DFT results

Crystal; Space group; Method; Remark; mh* along the heaviest direction [m_0]
GaSmSrO4; Pna21, No. 33; r²SCAN; or more; 50